According to DFT (r2SCAN), a (123) slab of Li2BeSiO4 (lithium beryllium silicate) (I-4) has a surface energy of 1.4 J/m².
According to r2SCAN+rVV10, Sn4SF6 (Cmc2_1) has a field gradient Vzz (S) of -6.20 ×10²¹ V/m², a field gradient's asymmetry (S) of 0.79, a quadrupole coupling size (S) of 10.4 MHz and a highest NQR line (S) of 5.72 MHz.
According to vdW-DF-C09, Cu7In (Fm-3m) (lattice fixed to that of Pt7In) has a density of states within about 0.2 eV of the Fermi level of 0.253 states/eV per atom.
According to hybrid DFT (HSE06), ordered Cd0.4Zn0.6S0.2Se0.8 (R3m) (remark: without LO-TO splitting) has a highest zone-center phonon of 315 cm⁻¹.
At the r2SCAN+rVV10 level, C12H17NO6 (P21) shows a field gradient Vzz (N) of 2.05 ×10²¹ V/m², a field gradient's asymmetry (N) of 0.19, a quadrupole coupling size (N) of 1.02 MHz and a highest NQR line (N) of 0.810 MHz.
At the PET-MAD-S 1.6 (machine-learned potential) level, NbMoN2 (Pnnm) shows a formation energy of -0.9 eV per atom.
At the DFT-PBEsol level, Hf3P2S2 (Cmmm) shows a density of 8.26 g/cm³, an energy above competing phases of 45 meV/atom and a states at Fermi level of 0.36 per eV per atom.
At the r2SCAN+rVV10 and r2SCAN level, CdBeTe2 (P-4m2) shows an electron Frohlich coupling of 0.482, an electron polaron binding of 13 meV, an electron polaron mass of 0.33 m_e, a hole Frohlich coupling of 0.553, a hole polaron binding of 15 meV and a hole polaron mass of 0.47 m_e.
According to r2SCAN+rVV10 and r2SCAN, ordered W0.5Mo0.5S2 (Cmm2) has a hole Frohlich coupling of 0.009, a hole polaron binding of 0.38 meV, a hole polaron mass of 0.76 m_e and a mean longitudinal polar phonon of 42 meV.
According to hybrid DFT (HSE06), C17H12N2O (P-1) has a calculated band gap of 2.8 eV.
At the r2SCAN+SOC level, C3H10BF4N (P21/m) shows a r2SCAN gap with the coupling of 8.64 eV.
At the HSE06+D3(BJ) level, W2S (P4/nmm) (lattice fixed to that of Nb2S) shows a density of states within about 0.2 eV of the Fermi level of 0.650 states/eV per atom.
According to DFT (r2SCAN), NiRh2O6 (P-31m) has a Curie temperature of 365 K, a mean field temperature of 641 K, a Curie Weiss temperature of 434 K and a magnon bandwidth of 396 meV.
At the DFT (r2SCAN) level, Ca3La2Pt2 (C2/m) shows a cohesive energy with spin-orbit coupling of 4.16 eV/atom.
According to DFT (r2SCAN), alpha-sodium aluminate has an energy above hull of 29 meV/atom, a cohesive energy of 5.37 eV/atom and a density of 3.62 g/cm³. Measurements on NaAlO2 (R-3m) find a density of 3.61 g/cm³ (α-NaFeO2 type, high-pressure form, synthesised at 110 kbar and 900 C).
At the DFT (r2SCAN) level, Ni6AlGe (P4/mmm) shows a quadrupole coupling size (Ge) of 1.07 MHz and a highest NQR line (Ge) of 0.178 MHz.
At the r2SCAN+rVV10 level, Sn2Sc2Te5 (P-3m1) shows a formation energy of -0.9 eV per atom.
At the SevenNet-l3i5 (machine-learned potential) level, PdAu2Al4 (R-3m) shows a formation energy of -0.5 eV per atom.
According to DFT (r2SCAN), Y5Sc3S8 (R-3m) has a permittivity at 633 nm (ε1) of -6.9 and a permittivity at 633 nm (ε2) of 1.9.
At the DFT (r2SCAN) level, Pd9Si2 (Pnma) shows a nearest neighbours (Pd–Si) of 2.34 Å.
According to r2SCAN+rVV10, SrCa2US6 (R3) has a nearest neighbours (U–S) of 2.56 Å, a nearest neighbours (Ca–S) of 2.75 Å and a nearest neighbours (Sr–S) of 2.88 Å.
At the DFT (r2SCAN) level, Y3TaN4 (Cmmm) shows a shear modulus of 151 GPa, a Young's modulus of 366 GPa, a Poisson ratio of 0.21, a density of 7.90 g/cm³, a hydrostatic bulk modulus of 209 GPa and a universal anisotropy index of 0.06.
According to HSE06+D3, SiS2 (Fdd2) has a formation energy of -0.7 eV per atom. Experiment gives SiS2 (Ibam) a formation enthalpy of -250.6 kJ/mol, or -0.8658 eV/atom (298 K).
According to DFT (r2SCAN), Cd4P2I3 (Pbca) has a formation energy of -0.5 eV per atom.